| Compound | Space group | Functional | Result |
|---|---|---|---|
| W$_{2}$TiHfSi$_{4}$ | Pm | r2SCAN | volume of the conventional unit cell 118.8 Å³; number of formula units Z 1 |
| GeSiO$_{4}$ | I$\bar{4}$ | SevenNet-0 (machine-learned potential) | volume of the conventional unit cell 192.7 Å³; number of formula units Z 2 |
| Ga$_{2}$Ru$_{8}$TaZr$_{5}$ | P2/m | PET-MAD-S 1.6 (machine-learned potential) | volume of the conventional unit cell 258.8 Å³; number of atoms in the cell 16; volume per atom 16.17 Å³ |
| 4H-Si | - | AM05 | volume of the conventional unit cell 160.5 Å³; number of atoms in the cell 8 |
| Sc$_{4}$Sb$_{3}$Se | Cmmm | BEEF-vdW | volume of the conventional unit cell (16 atoms) 393.5 Å³ |
| Hf$_{3}$Lu$_{8}$Se$_{18}$ | Cm | r2SCAN+D4 | volume of the conventional unit cell (58 atoms) 1529 Å³ |
| Sn$_{2}$YMg | P4/mmm | HSE06 | volume of the conventional unit cell 98.24 Å³; number of formula units Z 1; volume per atom 24.56 Å³ |
| LaTe3 | Cmcm | optB88-vdW | volume of the conventional unit cell (16 atoms) 526.4 Å³ |
| BeCaSe$_{2}$ | I$\bar{4}$2d | r2SCAN | volume of the conventional unit cell (16 atoms) 354.4 Å³ |
| Ag2TaPO6 | C2/m | r2SCAN | volume of the conventional unit cell (40 atoms) 533.0 Å³ |
| KNaLiLaI6 | R3 | LDA | volume of the conventional unit cell (hexagonal axes, 30 atoms) 1120 Å³ |
| GaAlNb$_{6}$ | Pm$\bar{3}$ | HSE06 | volume of the conventional unit cell 136.9 Å³; number of formula units Z 1 |
| CuLaP | P6$_{3}$/mmc | PBEsol | volume of the conventional unit cell 115.9 Å³; number of atoms in the cell 6 |
| TaAgO$_{3}$ | R$\bar{3}$ | PET-OMat-S (machine-learned potential) | volume of the conventional unit cell (hexagonal axes, 30 atoms) 422.8 Å³; volume per atom 14.09 Å³ |
| Zn$_{2}$Li$_{2}$PN | P$\bar{4}$m2 | PBEsol | volume of the conventional unit cell 74.21 Å³; number of atoms in the cell 6 |
| Mn$_{2}$Co$_{2}$BaO$_{8}$ | C2/m | PBE+U | volume of the conventional unit cell 274.6 Å³; number of formula units Z 2; volume per atom 10.56 Å³ |
| Li2CuAs2 | C2/m | r2SCAN | volume of the conventional unit cell 331.6 Å³; number of formula units Z 4 |
| Ca2TiSn2O8 | C2/m | r2SCAN+rVV10 | volume of the conventional unit cell (26 atoms) 342.2 Å³; volume per atom 13.16 Å³ |
| wurtzite ZnS | P63mc | PBEsol | volume of the conventional unit cell (Z = 2) 76.83 Å³; volume per atom 19.21 Å³ |
| Ba2ScTiO6 | Fm-3m | SevenNet-l3i5 (machine-learned potential) | volume of the conventional unit cell 559.9 Å³; number of formula units Z 4; volume per atom 14.00 Å³ |
| Al$_{2}$Co$_{3}$Ni$_{3}$ | P$\bar{6}$m2 | SevenNet-l3i5 (machine-learned potential) | volume of the conventional unit cell 90.85 Å³; number of atoms in the cell 8 |
| Nb$_{2}$HfCN$_{2}$ | P$\bar{3}$m1 | PBEsol | volume of the conventional unit cell (6 atoms) 65.87 Å³; volume per atom 10.98 Å³ |
| TiRuPtAl | P4mm | PBE | volume of the conventional unit cell (Z = 1) 58.83 Å³ |
| Ru$_{5}$Ag$_{4}$ | I4/mmm | r2SCAN | volume of the conventional unit cell (18 atoms) 272.9 Å³ |
| antifluorite Ir$_{2}$P | - | SevenNet-0 (machine-learned potential) | volume of the conventional unit cell (12 atoms) 175.2 Å³ |
| B2 AgMg | - | PBE | volume of the conventional unit cell (2 atoms) 37.03 Å³ |
| V$_{2}$TiNa$_{2}$O$_{8}$ | C2/m | r2SCAN+rVV10 | volume of the conventional unit cell 302.9 Å³; number of formula units Z 2 |
| GaPt$_{6}$Mg | P4/mmm | MACE-MPA-0 (machine-learned potential) | volume of the conventional unit cell (Z = 1) 123.3 Å³ |
| K2MgSnSe4 | I-4 | LDA | volume of the conventional unit cell (Z = 2) 467.1 Å³ |
| AlIn$_{5}$P$_{4}$As$_{2}$ | P3m1 | r2SCAN | volume of the conventional unit cell (12 atoms) 308.4 Å³; volume per atom 25.70 Å³ |
| WHfEuAgO$_{6}$ | F$\bar{4}$3m | SevenNet-0 (machine-learned potential) | volume of the conventional unit cell (Z = 4) 534.4 Å³ |
| GeSi7 | Cmm2 | GFN1-xTB (tight binding) | volume of the conventional unit cell (16 atoms) 374.2 Å³; volume per atom 23.38 Å³ |